Calculated properties

At the r²SCAN+rVV10 level, C12H12CdCl2N4 (P-1) shows an electron effective mass at 11° from c* of 1.6 m_0, an effective mass of electrons at an angle of 2° to the crystallographic a axis of 3.7 m_0 and an effective electron mass along b* of 23 m_0.

At the r²SCAN+rVV10 level, BrClFU (R3m) shows an electron mass m* in the basal (ab) plane of 4.6 m_0 and a conduction-band effective mass along c of 8.3 m_0.

According to r2SCAN meta-GGA, Ga₄O₈RaSr (Imm2) has a conduction-band effective mass along c of 0.33 m_0, a me* along b of 0.35 m_0 and an a-axis electron effective mass of 0.39 m_0.

According to r2SCAN meta-GGA, LaO₇YZr₂ (Imma) has a me* along b of 0.83 m_0, a conduction-band effective mass along c of 0.92 m_0 and an a-axis electron effective mass of 0.99 m_0.

According to r²SCAN+rVV10, Ag₂BeSe₄Sn (I4̄2m) has an electron mass m* in the basal (ab) plane of 0.064 m_0 and a conduction-band effective mass along c of 0.26 m_0.

According to r2SCAN meta-GGA, Pr2Cu2O5 (Pbam) has a conduction-band effective mass along c of 1.2 m_0, an a-axis electron effective mass of 1.3 m_0 and a me* along b of 2.9 m_0.

At the r²SCAN+rVV10 level, Br₁₂Mg₇S (R3̄) shows an electron mass m* in the basal (ab) plane of 0.32 m_0 and a conduction-band effective mass along c of 0.31 m_0.

At the r2SCAN meta-GGA level, Ba7Cl2F12 (P-6) shows an electron mass m* in the basal (ab) plane of 0.82 m_0 and a conduction-band effective mass along c of 0.49 m_0.

At the r²SCAN+rVV10 level, Sr2InSbSe5 (Cmc21) shows an a-axis electron effective mass of 0.16 m_0, a conduction-band effective mass along c of 0.29 m_0 and a me* along b of 0.54 m_0.

According to r2SCAN meta-GGA, perovskite strontium tantalum oxynitride (I4/mcm) has an electron mass m* in the basal (ab) plane of 0.39 m_0 and a conduction-band effective mass along c of 1.1 m_0.

At the r2SCAN meta-GGA level, O₁₂Rb₂RhTe₃ (R3̄m) shows an electron mass m* in the basal (ab) plane of 21 m_0 and a conduction-band effective mass along c of 4.4 m_0.

According to r2SCAN meta-GGA, BaO₅Pm₂Pt (P4/mbm) has an electron mass m* in the basal (ab) plane of 0.70 m_0 and a conduction-band effective mass along c of 0.97 m_0.

According to r²SCAN+rVV10, Ba₃Br₂CaP₂ (Cm) has a me* along b of 0.47 m_0, an effective mass of electrons at an angle of 3° to [101̄] of 0.48 m_0 and an electron effective mass at 28° from c* of 0.55 m_0.

At the r2SCAN meta-GGA level, O₇Si₂TbTm (C2) shows an effective mass of electrons at an angle of 17° to [101̄] of 0.49 m_0, an effective mass of electrons at an angle of 4° to [101] of 0.53 m_0 and a me* along b of 0.57 m_0.

According to r2SCAN meta-GGA, Ba2ZnS2F2 (P-4m2) has an electron mass m* in the basal (ab) plane of 0.31 m_0 and a conduction-band effective mass along c of 0.87 m_0.

At the r2SCAN meta-GGA level, CsF₇Sb₂ (C2/c) shows a me* along b of 1.8 m_0, an out-of-plane (⊥ ab) electron effective mass m* of 3.8 m_0 and an a-axis electron effective mass of 17 m_0.